DFT results

When Ir₂AsPO₈ (Imm2) is calculated with vdW-DF-cx (remark: doubtful: the cell isn't fully relaxed), the unit cell volume is 246.1 Å³ and the number of formula units Z is 2.
When titanium nitride (P6₃/mmc) is calculated with MACE-MPA-0 (machine-learned potential), the unit cell volume (4 atoms) is 37.71 Å³.
When Tm6PuO12 (R-3) is calculated with DFT-r2SCAN, the unit cell volume (hexagonal axes, Z = 3) is 755.8 Å³.
When Sr₂AuAsO₆ (C2/m) is calculated with MACE-MPA-0 (machine-learned potential), the unit cell volume is 276.9 Å³, the number of atoms in the cell is 20 and the volume per atom is 13.85 Å³.
When KCr₃O₆ (C2/m) is calculated with r²SCAN+U, the unit cell volume is 474.0 Å³ and the number of formula units Z is 4.
We ran AM05 on pyrite-type rhodium diselenide and found that its unit cell volume (12 atoms) is 214.3 Å³.
When CoSbTe (P213) is calculated with DFT-r2SCAN, the unit cell volume is 244.1 Å³ and the number of atoms in the cell is 12.
When BaSr6Ca5 (Immm) is calculated with DFT-r2SCAN, the unit cell volume (24 atoms) is 1238 Å³.
We ran WC on Sn₃PbTe₄ (Pm3̄m) and found that its unit cell volume is 257.2 Å³, its number of atoms in the cell is 8 and its volume per atom is 32.15 Å³.
When CaNi₂P₂ (I4/mmm) is calculated with DFT-r2SCAN, the unit cell volume (10 atoms) is 140.8 Å³.
We ran PET-OMat-S (machine-learned potential) on Re₃V₃Pt₂ (P6̄m2) and found that its unit cell volume (8 atoms) is 116.7 Å³ and its volume per atom is 14.59 Å³.
When PtAu (P63/mmc) is calculated with DFT-HSE06, the unit cell volume (Z = 2) is 65.15 Å³.
We ran DFT-r2SCAN on KLi3Pa2S6 (C2/m) and found that its unit cell volume is 585.6 Å³ and its number of formula units Z is 2.
We ran DFT-r2SCAN on Nb₄SnC₂S (P6̄m2) and found that its unit cell volume (8 atoms) is 119.0 Å³.
We ran HSE06+D3(BJ) on CdPbSeTe (P3m1) and found that its unit cell volume is 258.5 Å³ and its number of formula units Z is 2.
When La₂Cu₂Zn (Cmmm) is calculated with DFT-r2SCAN, the unit cell volume is 228.4 Å³ and the number of formula units Z is 2.
We ran DFT-HSE06 on CrRu₂In (R3̄m) (remark: not the ground state; doubtful) and found that its unit cell volume (hexagonal axes) is 180.6 Å³ and its number of atoms in the cell is 12.
We ran r²SCAN+rVV10 on Na₂NiPd₂Se₄ (Fmmm) and found that its unit cell volume is 779.1 Å³, its number of atoms in the cell is 36 and its volume per atom is 21.64 Å³.
We ran DFT-PBEsol on Ir₂Ni (P3̄m1) and found that its unit cell volume is 39.08 Å³ and its number of formula units Z is 1.
When Fe₄Pd₃Ni (I4/mmm) is calculated with SevenNet-l3i5 (machine-learned potential), the unit cell volume (Z = 2) is 214.0 Å³.
We ran DFT-PBEsol on MgZn₄Te₃Se₂ (P1) and found that its unit cell volume is 264.6 Å³ and its number of formula units Z is 1.
We ran DFT-r2SCAN on LiMg₂Os₃ (R3̄m) and found that its unit cell volume (hexagonal axes) is 282.6 Å³ and its number of atoms in the cell is 18.
We ran r²SCAN+rVV10 on ordered Sb₂Se₂.₅S₀.₅ (Pmn2₁) and found that its unit cell volume (20 atoms) is 550.2 Å³.
We ran r²SCANh on Rb4La4Ta6ReSbO28 (Cm) and found that its unit cell volume (Z = 2) is 1338 Å³.
We ran r²SCAN+rVV10 on Ba2ZnGeSi2 (Imm2) and found that its unit cell volume is 311.5 Å³ and its number of formula units Z is 2.
We ran GFN1-xTB (tight binding) on GaAlAs₂ (P3m1) and found that its unit cell volume is 91.23 Å³ and its number of formula units Z is 1.
We ran AM05 on Be4B (P4/nmm) and found that its unit cell volume is 77.90 Å³ and its number of formula units Z is 2.
When Au₂RuSe₃ (Pca2₁) is calculated with r²SCAN+rVV10, the unit cell volume (24 atoms) is 453.6 Å³.
When Hg₂BeS₂Se (I4̄m2) is calculated with PBE+D3(BJ), the unit cell volume is 267.6 Å³, the number of atoms in the cell is 12 and the volume per atom is 22.30 Å³.
We ran DFT-r2SCAN on Zr₃NbAl₂C₂ (P3m1) and found that its unit cell volume is 132.6 Å³ and its number of formula units Z is 1.
When NbBe₈Sn₃Si₄As₁₆ (I4̄) is calculated with DFT-r2SCAN, the unit cell volume (64 atoms) is 1313 Å³.
We ran DFT-PBE on 2H-gallium phosphide and found that its unit cell volume (4 atoms) is 85.20 Å³.